First-principles data

We ran r2SCAN+rVV10 on monoclinic SrLa5As6 (C2/m, no. 12) and found that its permittivity at 633 nm (ε1) is 5.7 and its permittivity at 633 nm (ε2) is 6.6.
When hole transport in orthorhombic BaMgSi (Pnma, no. 62) is calculated with r2SCAN with spin–orbit coupling (remark: The undoped crystal's own electrons and holes change the coefficient by 10 μV/K or more up to 10¹⁸ per cm³ at 300 K, up to 10¹⁹ at 600 K and up to 10²⁰ at 900 K, and the second set's often at heavier doping and lower temperature too. Those values hang on the gap, and on giving electrons and holes the same relaxation time. r2SCAN usually makes a gap too narrow. HSE06 gives these bands a gap of 0.37 eV), the Seebeck coefficient at 900 K (doping 1e+18 per cm³) is 28 μV/K, the Seebeck coefficient at 900 K (doping 1e+19 per cm³) is 70 μV/K, the Seebeck coefficient at 900 K (doping 1e+20 per cm³) is 225 μV/K and the Seebeck coefficient at 900 K (doping 1e+21 per cm³) is 100 μV/K.
When rhombohedral Pb7S5Se2 (R-3m, no. 166) is calculated with DFT-HSE06, the theoretical band gap is 0.81 eV.
We ran DFT-r2SCAN on tetragonal CaCrNiP2 (I-4m2, no. 119) and found that its states at the Fermi level per eV per atom of its element (Ca 3d) is 0.16, its states at the Fermi level per eV per atom of its element (Cr 3d) is 0.40, its states at the Fermi level per eV per atom of its element (Ni 3d) is 0.23 and its states at the Fermi level per eV per atom of its element (P 3p) is 0.16.
We ran r2SCAN+rVV10 on monoclinic PdPtTe4 (P2/m, no. 10) and found that its field gradient Vzz (Pd) is 2.06 ×10²¹ V/m², its quadrupole coupling size (Pd) is 32.8 MHz and its highest NQR line (Pd) is 9.78 MHz.
We ran HSE06, corrected for spin-orbit coupling on orthorhombic KV2O4(IO3)3 (Ima2, no. 46) and found that its energy of formation is -1.11 eV/atom.
We ran GFN1-xTB (tight binding) on monoclinic Ga2Al3As5 (Cm, no. 8) and found that its bulk modulus is 62 GPa.
When monoclinic KAgCrO4 (P2_1/m, no. 11) is calculated with DFT-r2SCAN, the energy of formation is -1.62 eV/atom.
We ran PBEsol+SOC on Ti2PdAg (Fm-3m) (on the lattice of Sc2PdAg) and found that its net moment is 0.48 μB/atom.
When a defect pair of a Ti substitutional on Hf and a missing Hf atom in m-hafnia is calculated with DFT-r2SCAN (remark: Ti_Hf–v_Hf(-4) may not be converged; some electrons of Ti_Hf–v_Hf(-5) may be the host's own; Ti_Hf–v_Hf(-5) may not be converged; Ti_Hf–v_Hf can rearrange into a lower defect), the transition level above valence band (-4/-5) is 4.39 eV.
When interfacial indium impurity on silicon lattice sites, NiSi(101) on Si(111) (1.95 x 10^14 cm^-2) is calculated with DFT-HSE06 (remark: an idealized interface; the same calculation in r2SCAN failed its lab check), the segregation energy (from the interior of Si) is -1.60 eV, the segregation energy (from the interior of NiSi) is -1.01 eV, the partition energy (inside NiSi less inside Si) is -0.59 eV and the shift of the electron barrier (doped less clean) is 0.12 eV.
We ran DFT-r2SCAN on monoclinic Y3NS (C2/m, no. 12) (spin-orbit: if heavy) and found that its logarithmic mean energy of the phonons that couple in r2SCAN, with any correction for spin-orbit coupling is 22.2 meV and its product of λ and the phonons' mean square energy in r2SCAN, with any correction for spin-orbit coupling is 232 meV².